First-principles data

1. Ti4InN (Cmcm), (021) surface, ending in half a plane of Ti over In and, on the other side, ending in half a plane of Ti over Ti and TiN: r2SCAN meta-GGA mean surface energy 1.84 J/m², mean tensile surface stress averaged over directions 2.2 N/m
2. Zn<sub>2</sub>InTaN<sub>4</sub> (#31), T/K = 600: r2SCAN meta-GGA lattice thermal conductivity within one 100 nm grain (a) 8.8 W/(m K), lattice thermal conductivity within one 100 nm grain (b) 6.5 W/(m K), lattice thermal conductivity within one 100 nm grain (c) 8.6 W/(m K)
3. Ba<sub>2</sub>YAlO<sub>5</sub> (#14): r2SCAN meta-GGA electrons per atom (filled shells, O 2p) 5.2, band centre from the valence band top (filled shells, O 2p) -1.35 eV
4. Ca<sub>5</sub>Zn<sub>4</sub>(010) surface (#12), top layer Ca<sub>5</sub>Zn<sub>4</sub>, then Ca<sub>5</sub>Zn<sub>4</sub>: r2SCAN meta-GGA tensile surface stress averaged over directions 0.4 N/m
5. Sr2PtAu3Sn4 (P-4m2): r2SCAN meta-GGA plasma frequency 5.06 eV, rms Fermi velocity 7.44 ×10⁵ m/s, resistivity times mean free path 15.1 ×10⁻¹⁶ Ω m², lowest plasma frequency 3.65 eV, highest plasma frequency 5.63 eV, resistivity times mean free path along best axis 12.1 ×10⁻¹⁶ Ω m²
6. CaPtF<sub>6</sub> (#148), hole transport: HSE06 with spin–orbit coupling (remark: The holes are so heavy that they may hop rather than move in bands, which the calculation assumes) Seebeck coefficient at 600 K (doping 1e+18 per cm³) 850 μV/K, Seebeck coefficient at 600 K (doping 1e+19 per cm³) 652 μV/K, Seebeck coefficient at 600 K (doping 1e+20 per cm³) 453 μV/K, Seebeck coefficient at 600 K (doping 1e+21 per cm³) 252 μV/K
7. Tl₂CeCu₂Se₄ (#12): r2SCAN+rVV10 shifted to the HSE06 gap theoretical onset above band gap 0.27 eV, onset of direct absorption at 10 per μm 1.95 eV, direct absorption at 589 nm 17 per μm, efficiency of an ideal solar cell 0.5 μm thick by direct absorption 23.9 %
8. amorphous Al47Si40Sr13 oxynitride with 18% N: HSE06 hybrid DFT (remark: a learned potential made the glass) theoretical gap with tail states 4.225 eV
9. Sc7CoBr12 (R-3), Hf substituting for Sc (next to 5 Br and 1 Co), 14.3% Hf: HSE06 hybrid DFT theoretical widest gap near the Fermi level 1.728 eV, theoretical gap between filled and empty levels 1.348 eV, net spin moment of the cell 1 μB, largest spin moment on one atom 0.661 μB
10. Ge2SeS3 (Cm), (20-1) surface, ending in S over S and 2 Ge, from the bulk band edges: r2SCAN+rVV10 surface electron affinity 4.7 eV
11. TiNbMoCo(100) surface (#44), 8.0 Å thin film: DFT (PBEsol) (remark: doubtful: the cells may differ in a second way, such as a distortion that only some of them made, so their differences needn't come from the stated change) spin polarisation near the Fermi level -5.73 %, largest spin moment on one atom 0.671 μB
12. RbMnICl<sub>2</sub> (#11): r2SCAN+U+rVV10 distance to the next valence band of its spin 0.00 eV